Calculated properties

We ran r²SCAN+rVV10 on RbNa2H2F (space group I-4m2) and found that its energy of formation is -1.13 eV/atom.

We ran DFT (r2SCAN) on monoclinic Li3InCl6 and found that its energy of formation is -1.78 eV/atom.

We ran r²SCAN+rVV10 on BaGa2Te4 (space group I-4) and found that its energy of formation is -0.87 eV/atom.

We ran DFT (PBE) on intermetallic CaLa5 (space group C2/m) and found that its energy of formation is 0.03 eV/atom.

When Cs2UO4 (cesium uranium oxide) (space group I4/mmm) is calculated with DFT (r2SCAN), the energy of formation is -2.84 eV/atom. Experimentally, it has a formation enthalpy of -2.8521 eV/atom (298 K).

When PaReO6 (space group R-3) is calculated with DFT (r2SCAN), the energy of formation is -2.53 eV/atom.

We ran DFT (r2SCAN) on YbHf2O4S (space group Cmcm) and found that its energy of formation is -3.38 eV/atom.

We ran DFT (PBEsol) on NbMo2B6 (niobium molybdenum boride) (space group R-3m) and found that its energy of formation is -0.50 eV/atom.

We ran DFT (r2SCAN) on MgSnO3 (magnesium tin oxide) (space group Pna21) and found that its energy of formation is -2.28 eV/atom.

We ran r²SCAN+rVV10 on PbYCuS3 (lead yttrium copper sulfide) (space group Pnma) and found that its energy of formation is -1.32 eV/atom.

When intermetallic SrHgPb (space group P63mc) is calculated with DFT (LDA), the energy of formation is -0.59 eV/atom.

When CsBr2Cl (space group Pmc21) is calculated with r²SCAN+rVV10, the energy of formation is -1.19 eV/atom.

When NaPo6Te2 (space group R-3) is calculated with DFT (r2SCAN), the energy of formation is -0.11 eV/atom.

When TlNp2O6 (thallium neptunium oxide) (space group P4bm) is calculated with DFT (r2SCAN), the energy of formation is -2.75 eV/atom.

When intermetallic La8Pt7 (space group R-3) (spin polarisation off) is calculated with DFT (r2SCAN), the energy of formation is -1.15 eV/atom.

When Ba3Rh(CN)3 (space group P63/m) is calculated with DFT (r2SCAN), the energy of formation is -0.74 eV/atom.

When RuAsTe (space group P21/c) is calculated with r²SCAN+rVV10, the energy of formation is -0.49 eV/atom.

When TaNbN2 (space group Pmm2) is calculated with DFT (r2SCAN), the energy of formation is -1.34 eV/atom.

We ran DFT (PBEsol) on NbV2B6 (niobium vanadium boride) (space group R-3m) and found that its energy of formation is -0.76 eV/atom.

We ran PET-OMat-S (machine-learned potential) on Li2CAs2 (space group I4/mmm) and found that its energy of formation is 0.17 eV/atom.

When LiMgPtSn (space group F-43m) is calculated with r²SCAN+rVV10, the energy of formation is -0.70 eV/atom.

We ran r²SCAN+rVV10 on RbTaB6O12 (space group R-3c) and found that its energy of formation is -2.70 eV/atom.

We ran r²SCAN+U on FeF2 (iron fluoride) (space group C2/m) and found that its energy of formation is -2.49 eV/atom. In experiments on FeF2 (P42/mnm), the formation enthalpy is -711.3 kJ/mol (298 K).

We ran DFT (PBEsol) on NbMo (space group P4/nmm) (4 + 4 superlattice) and found that its energy of formation is -0.05 eV/atom.